Calculated properties

r2SCAN+rVV10 predicts that V2MoTi (space group Immm) has a unit cell volume of 115.9 Å³, a number of atoms in the cell of 8 and a volume per atom of 14.48 Å³.
LDA gives sphalerite ZnTe a unit cell volume of 216.7 Å³ and a number of atoms in the cell of 8.
PBEsol predicts that SnPb2Si3Ge6 (space group No. 8) has a unit cell volume (24 atoms) of 612.1 Å³.
r2SCAN predicts that CaAl3B (space group I4mm) has a unit cell volume of 164.7 Å³ and a number of formula units Z of 2.
PET-MAD-S 1.6 (machine-learned potential) gives Mo5Sn (space group No. 65) a unit cell volume of 196.3 Å³ and a number of formula units Z of 2.
PBEsol predicts that cubic ZrN has a unit cell volume of 94.34 Å³ and a number of formula units Z of 4.
PBEsol gives NbSiSb (space group No. 129) a unit cell volume (6 atoms) of 107.3 Å³.
PET-OMAD-S (machine-learned potential) gives Sr2InVS6 (space group No. 25) a unit cell volume of 238.7 Å³, a number of atoms in the cell of 10 and a volume per atom of 23.87 Å³.
HSE06 gives PbBiAsSe5 (space group No. 2) a unit cell volume (16 atoms) of 481.3 Å³.
PBE gives ZrSiC2 (space group No. 156) a unit cell volume (8 atoms) of 107.7 Å³.
r2SCAN+rVV10 gives ZnSiBi2 (space group No. 122) a unit cell volume (Z = 4) of 482.1 Å³.
PBEsol gives AuInSn2 (space group No. 99) a unit cell volume (Z = 1) of 93.24 Å³ and a volume per atom of 23.31 Å³.
r2SCAN predicts that Hf3Pd4P3 (space group Pnma) has a unit cell volume (Z = 4) of 620.8 Å³.
r2SCAN+rVV10 predicts that IrIn3 (space group No. 136) has a unit cell volume (16 atoms) of 354.6 Å³ and a volume per atom of 22.16 Å³.
PBEsol gives AlIn2NP2 (space group No. 6) a unit cell volume of 235.4 Å³, a number of formula units Z of 2 and a volume per atom of 19.62 Å³.
HSE06 gives In3N2As (space group No. 8) a unit cell volume (Z = 2) of 227.2 Å³.